Computed values

Q: What does DFT-PBEsol give for LaScO<sub>3</sub> in R-3 (remark: without LO-TO splitting)?
A: The top zone-centre optical mode is 586 cm-1.

Q: What does DFT-HSE06 give for Mg3NiO4 in R-3m (remark: the magnetic order is undecided)?
A: The maximum magnetic moment on an individual atom is 1.71 Bohr magnetons, the saturation magnetization is 0.32 T and the energy of the lowest non-ferromagnetic order relative to the ferromagnetic state is 0.0 meV per magnetic atom.

Task: estimate the DFT-r2SCAN result for SrAuAl<sub>6</sub> in P4/mmm.
Answer: elastic stiffness constant C<sub>11</sub> 140 GPa, elastic stiffness constant C<sub>12</sub> 20.8 GPa, elastic stiffness constant C<sub>13</sub> 60.4 GPa, elastic stiffness constant C<sub>33</sub> 124 GPa, elastic stiffness constant C<sub>44</sub> 53.2 GPa and elastic stiffness constant C<sub>66</sub> 36.8 GPa

Q: What does r2SCAN with spin–orbit coupling give for n-type conduction in K<sub>2</sub>PdF<sub>4</sub> in C2/m (remark: The electrons are so heavy that they may hop rather than move in bands, which the calculation assumes)?
A: The thermoelectric power (TEP) at 600 K with doping of 1e+18 per cubic centimetre is -822 uV/K, the thermoelectric power (TEP) at 600 K with doping of 1e+19 per cubic centimetre is -623 uV/K, the thermoelectric power (TEP) at 600 K with doping of 1e+20 per cubic centimetre is -424 uV/K and the thermoelectric power (TEP) at 600 K with doping of 1e+21 per cubic centimetre is -223 uV/K.

Task: estimate the r2SCAN+rVV10 result for hexagonal WB<sub>2</sub>(0001) grown on ε-GaSe(0001) (remark: this method failed a lab check: work of separation).
Answer: separation work 1.02 J m-2

Task: estimate the r2SCAN with spin–orbit coupling result for hole transport in Hg(NO<sub>3</sub>)I in Pnma (remark: The holes are so heavy that they may hop rather than move in bands, which the calculation assumes).
Answer: thermoelectric power (TEP) at 900 K with doping of 1e+18 per cubic centimetre 828 uV/K, thermoelectric power (TEP) at 900 K with doping of 1e+19 per cubic centimetre 630 uV/K, thermoelectric power (TEP) at 900 K with doping of 1e+20 per cubic centimetre 432 uV/K and thermoelectric power (TEP) at 900 K with doping of 1e+21 per cubic centimetre 232 uV/K

Q: What does DFT-r2SCAN give for YMgSn in I4/mmm?
A: The interband ε<sub>2</sub> at 0.5 eV is 30, the interband ε<sub>2</sub> at 0.75 eV is 24, the interband ε<sub>2</sub> at 1 eV is 23, the interband ε<sub>2</sub> at 1.25 eV is 19, the interband ε<sub>2</sub> at 1.5 eV is 17 and the interband ε<sub>2</sub> at 2 eV is 16.

Q: What does r2SCAN+rVV10 give for AlP3N3HBr4Cl6 in P-1?
A: The elastic stiffness constant C<sub>24</sub> is -1.4 GPa, the elastic stiffness constant C<sub>25</sub> is 0.3 GPa, the elastic stiffness constant C<sub>26</sub> is -0.4 GPa, the elastic stiffness constant C<sub>34</sub> is -0.3 GPa, the elastic stiffness constant C<sub>35</sub> is -2.4 GPa and the elastic stiffness constant C<sub>36</sub> is 1.6 GPa.

Task: estimate the DFT-r2SCAN result for Ca<sub>2</sub>CuTaO<sub>6</sub> in P2<sub>1</sub>/m.
Answer: interband absorption edge 0.40 eV, solar absorptance at zero transmittance 76 %, T<sub>vis</sub> of a 10 nm film 69 %, width of the hyperbolic region 0.00 eV and interband ε<sub>2</sub> averaged over 800–2500 nm 6.2

Q: What does DFT-r2SCAN give for ZrTaMn in Imma?
A: The elastic stiffness constant C<sub>11</sub> is 215 GPa, the elastic stiffness constant C<sub>12</sub> is 84.6 GPa, the elastic stiffness constant C<sub>13</sub> is 61.1 GPa, the elastic stiffness constant C<sub>22</sub> is 242 GPa, the elastic stiffness constant C<sub>23</sub> is 82.9 GPa and the elastic stiffness constant C<sub>33</sub> is 186 GPa.

Q: What does DFT-HSE06 give for arsenic incorporated on the silicon sublattice (As<sub>Si</sub>) in Ti<sub>2</sub>RhSi<sub>2</sub> in P4/mbm (site fraction 1/12)?
A: The energy of substitution is 0.34 eV.

Q: What does r2SCAN+rVV10 give for lead incorporated on the bismuth sublattice (Pb<sub>Bi</sub>) in BaCuBiTe<sub>3</sub> in P-1 (site fraction 1/6) (remark: doubtful: it includes the strain energy of another functional's geometry)?
A: The energy of substitution is -0.38 eV.

Q: What does rev-vdW-DF2 give for a neutral B interstitial in Ta5NbMo6 in Immm (24-atom cell, from the pure elements) (remark: doubtful: it includes the strain energy of another functional's geometry)?
A: The formation energy E<sub>f</sub> is 1.24 eV.

Task: estimate the r2SCAN+U result for SrCoTeO5 in C2/c.
Answer: conduction-band effective mass 0.50 m_0

Q: What does r2SCAN+rVV10 give for Ni2Te3 in R-3m?
A: The Drude plasma frequency is 4.00 eV, the root mean square (RMS) electron velocity on the Fermi surface is 5.17 ×10⁵ m/s, the ρ·λ is 17.0 ×10⁻¹⁶ Ω m², the lowest free-carrier plasma energy is 2.87 eV, the highest plasma frequency ω<sub>p</sub> in any direction is 4.46 eV and the figure of merit ρλ along the optimal transport axis is 14.0 ×10⁻¹⁶ Ω m².

Task: estimate the DFT-HSE06 result for TcAs<sub>4</sub> in C2/c.
Answer: computed direct band gap 1.12 eV, computed SOC-corrected band gap 0.88 eV, ρ<sub>calc</sub> 6.96 g/cm^3 and decomposition energy (negative if stable) -15 meV atom⁻¹

Task: estimate the DFT (LDA) result for Mo<sub>2</sub>Rh in I4/mmm.
Answer: density of states within about 0.2 eV of the Fermi energy 0.507 states/eV per atom and Fermi velocity averaged over the Fermi surface 6.118 10⁵ m/s

Q: What does PET-OMat-S (machine-learned potential) give for Sr2AuIn3 in Cm?
A: The average volume per atom is 28.9 Å3/atom.

Task: estimate the HISS result for InGa<sub>2</sub>B<sub>2</sub>Sb<sub>5</sub> in R3m (at 1.5 gigapascals).
Answer: computed E<sub>gap</sub> 0.00 eV

Q: What does r2SCAN0 give for CuN3 in I41/a?
A: The E<sub>form</sub> is 0.61 eV atom⁻¹.
As measured, it has a formation enthalpy of 66.7 kcal/mol (298 K).

Q: What does r2SCAN+rVV10 give for TlSbH<sub>2</sub>Cl<sub>8</sub> in P-1?
A: The hole effective mass at 8° from the c axis is 0.60 m_0, the hole effective mass at 8° from the normal to the bc plane is 5.2 m_0 and the m<sub>h</sub>* (7° from b*) is 22 m_0.

Q: What does DFT-r2SCAN give for MgF<sub>2</sub> in I4<sub>1</sub>/amd (at 300 kelvin)?
A: The phonon thermal conductivity is 16 W/(m K), the isotopically pure lattice thermal conductivity is 16 W/(m K), the lattice thermal conductivity at a grain size of 100 nm is 12 W/(m K), the lattice thermal diffusivity is 5.6 mm²/s, the volumetric heat capacity at constant volume is 2.79 MJ/(m³ K) and the specific-heat-weighted anharmonic phonon linewidth in percent of frequency is 1.6.
In experiments on MgF2 (P42/mnm), the thermal conductivity is 14.6 W/(m K) (329 K).

Task: estimate the r2SCAN+rVV10 result for Y<sub>3</sub>InS in Pnma.
Answer: Y 4d orbital occupancy per atom 2.1, centre of gravity of the occupied Y 4d states with respect to the Fermi energy -2.08 eV, In 5s orbital occupancy per atom 1.2, centre of gravity of the occupied In 5s states with respect to the Fermi energy -5.54 eV, In 5p orbital occupancy per atom 2.6 and centre of gravity of the occupied In 5p states with respect to the Fermi energy -1.55 eV

Q: What does WC give for CaMgMo<sub>2</sub>O<sub>8</sub> in P422?
A: The average volume per atom is 11.6 Å3/atom.